Calculations on La2Ni2Ag in P4/mbm with r2SCAN yield a ratio of absorption cross-section to particle volume for a small sphere suspended in water at wavelengths of 400 to 700 nm of 19 μm²/μm³ and a ratio of absorption cross-section to particle volume for a small sphere suspended in water at wavelengths of 700 to 1350 nm of 4.8 μm²/μm³.
With r2SCAN+U, we obtain for AgBiCuO4 in Imma a density of states at the Fermi energy of 0.071 per eV per atom.
Calculations on Ti2MoZn in P4/mmm with r2SCAN yield an avg. Im ε_inter for λ from 800 to 2500 nm of 36.
With HSE06, we obtain for a (110) slab of MgScNiCu in F-43m (d_slab = 4.4 Å) a calculated VBM–CBM gap of 0.00 eV.
Calculations on BiIn3Te2 in I4/mmm with r2SCAN+rVV10 yield a ratio of absorption cross-section to particle volume for a small sphere suspended in water at wavelengths of 400 to 700 nm of 14 μm²/μm³ and a ratio of absorption cross-section to particle volume for a small sphere suspended in water at wavelengths of 700 to 1350 nm of 6.4 μm²/μm³.
With r2SCAN, we obtain for Ba4Sn3O10 in Cmce a mean atomic volume of 16.4 Å³/atom.
Calculations on K2Ag2ZrTe4 in C222 with BLYP yield a mean atomic volume of 38.2 Å³/atom.
Experiment gives EuF2 (Fm-3m) a zone-centre TO phonon of 194 cm⁻¹ (fluorite, 298 K). With BEEF-vdW, we obtain for fluorite EuF2 a TO(Γ) frequency of 157 cm-1.